tetragonal Ca2Pt7ZnP3 in I-4m2; r²SCAN; ΔE_hull: 0.0 meV/atom; cohesive energy (E_coh): 5.21 eV per atom; Fermi-level density of states: 0.29 per eV per atom; bare Sommerfeld coefficient: 9.0 mJ/(mol K²); ρ_calc: 12.3 g cm⁻³; spin-orbit-corrected formation energy per atom: -0.904 eV per atom
orthorhombic BaTbAgTe3 in Cmcm; r2SCAN+rVV10; entropy of lattice vibrations at 50 K: 57.6 J/(mol K); entropy of lattice vibrations at 100 K: 133.8 J/(mol K); entropy of lattice vibrations at 200 K: 228.6 J/(mol K); entropy of lattice vibrations at 298 K: 286.8 J/(mol K); entropy of lattice vibrations at 600 K: 390.6 J/(mol K); entropy of lattice vibrations at 1000 K: 466.8 J/(mol K)
Ag2GeTeS2 in Imm2; r2SCAN, harmonic, at constant volume; harmonic vibrational heat capacity at 298 K calculated with r2SCAN: 140.4 J/(mol K)
monoclinic Y3Cu2Si4 in C2/m; r²SCAN; ΔE_hull: 0.0 meV/atom; cohesive energy (E_coh): 5.11 eV per atom; Fermi-level density of states: 0.40 per eV per atom; bare Sommerfeld coefficient: 8.46 mJ/(mol K²); ρ_calc: 5.00 g cm⁻³
tetragonal CdBe2S3 in I-4m2; PBEsol; lowest zone-center optical phonon frequency (negative if imaginary): 85.52 1/cm; mean linear thermal expansivity at 300 K: 6.140 ppm/°C; average Grüneisen parameter at 300 K: 0.781; Cp(300 K): 121.50 J/(mol K); third-law entropy at 298.15 K: 133.62 J/(mol K)
orthorhombic LaYCo2Si4 in Amm2; r²SCAN; ΔE_hull: 32 meV/atom; cohesive energy (E_coh): 5.23 eV per atom; Fermi-level density of states: 0.45 per eV per atom; bare Sommerfeld coefficient: 8.56 mJ/(mol K²); ρ_calc: 5.59 g cm⁻³
rhombohedral BaNbP2 in R-3m; PBEsol+DMFT; coefficient of the T-linear term in the electronic heat capacity: 8.616 mJ/(mol K²)
tetragonal ScIn2AlN4 in I-4; PBEsol; lowest zone-center optical phonon frequency (negative if imaginary): 136.9 1/cm; average electronic part of the relative permittivity: 6.569; mean linear thermal expansivity at 300 K: 3.369 ppm/°C; average Grüneisen parameter at 300 K: 0.697; Cp(300 K): 147.44 J/(mol K); third-law entropy at 298.15 K: 144.96 J/(mol K)
orthorhombic Cr5Ru3 in Cmmm; PBEsol+DMFT; coefficient of the T-linear term in the electronic heat capacity: 19.088 mJ/(mol K²)
orthorhombic Zr3BSe2 in Fddd; r²SCAN; ΔE_hull: 56 meV/atom; cohesive energy (E_coh): 6.02 eV per atom; Fermi-level density of states: 0.26 per eV per atom; bare Sommerfeld coefficient: 3.72 mJ/(mol K²); ρ_calc: 6.53 g cm⁻³
orthorhombic Y3Rh3Zn in Cmcm; r²SCAN; ΔE_hull: 25 meV/atom; cohesive energy (E_coh): 5.11 eV per atom; Fermi-level density of states: 0.60 per eV per atom; bare Sommerfeld coefficient: 9.94 mJ/(mol K²); ρ_calc: 7.50 g cm⁻³
a-Ni–Si (70 at.% Ni and 30 at.% Si); r²SCAN (remark: a learned potential made the glass); vibrational entropy at 300 K: 3.25 k_B per atom; zero-point energy: 43.0 meV/atom